{"formula": "BaCu2Mg", "sg": "R-3m", "xc": "r2SCAN", "reflectivity (450 nm) [%]": 44, "reflectivity (550 nm) [%]": 64, "reflectivity (633 nm) [%]": 68, "reflectivity (650 nm) [%]": 68}
{"formula": "AgSScSe", "sg": "Cm", "case": "-1% (010) biaxial strain", "xc": "PBEsol on HSE06 bands + spin-orbit coupling", "isotropic average of the electron mobility at T = 300 K [cm²/(V s)]": 61.15, "average electron mobility in the strained plane at 300 K [cm²/(V s)]": 53.75, "μe,⊥(300 K) along the strain-plane normal [cm²/(V s)]": 75.94, "orientation-averaged mobility of holes at 300 K [cm²/(V s)]": 124.1, "mean μp within the strained plane at T = 300 K [cm²/(V s)]": 85.32, "hole mobility perpendicular to the strained plane at 300 K [cm²/(V s)]": 201.6}
{"formula": "Cu2GePSr", "sg": "I4mm", "xc": "r2SCAN", "average volume of strontium atoms by Bader partitioning [Å³]": 17.2, "average volume of copper atoms by Bader partitioning [Å³]": 14.2, "average volume of germanium atoms by Bader partitioning [Å³]": 20.1, "average volume of phosphorus atoms by Bader partitioning [Å³]": 21.4}
{"formula": "C13H8Cu2N2O5", "sg": "C2/c", "xc": "r²SCAN+rVV10", "electron m* at 4° relative to the a axis [m0]": 4.1, "electron effective mass along b [m0]": 5.5, "effective mass of electrons at an angle of 4° to the normal of the ab plane [m0]": 20}